NbIBr3 (space group Immm, #71) by r2SCAN+rVV10 → D_calc 4.87 g/cm3, energy above the convex hull of competing phases 8 meV per atom, cohesion energy 3.47 eV/atom